* NaPtPuO6 in P-31c, No. 163: r²SCAN net magnetic moment 1.00 μB per formula unit
* BaSrO2 in P4/mmm, No. 123: r²SCAN magnetic moment 0.00 μB per formula unit
* Ba4Sr in I4/m: r²SCAN magnetic moment per formula unit 0.1 μB
* Sm3Ni6Sb5 in P-6, No. 174: r²SCAN (remark: 4f moments left out) total magnetic moment 0.00 μB per formula unit
* CoAuAg2 in Pmm2: DFT-LDA (remark: another spin order may be lower) total magnetic moment 1.77 μB/formula unit
* SbAsSe3 in R3m: r2SCAN+rVV10 net magnetic moment 0.00 μB per formula unit
* Ruddlesden-Popper Eu2TiO4: DFT-LDA net moment 13.76 μB/formula unit
* Co2Pt2Cu3 in R3m, No. 160: GGA-PBEsol (remark: another spin order may be lower) total spin moment 3.52 μB per formula unit